Simulation summary

At the r2SCAN+U level, monoclinic CoCu$_2$SiO$_5$ [C2/m] shows an average spin moment per Co atom including induced moments of 3 μ_B.
At the r2SCAN+U level, Ni2MnF6 [P-31m] shows an average spin moment per Ni atom including induced moments of 2 μ_B and an average spin moment per Mn atom including induced moments of 5 μ_B.
According to r²SCAN, orthorhombic CrV$_5$ [Cmmm] has an average spin moment per Cr atom including induced moments of 1.22 μ_B.
According to r2SCAN+U+rVV10, rhombohedral MnNiCs$_2$Br$_6$ [R-3m] has an average spin moment per Mn atom including induced moments of 5 μ_B.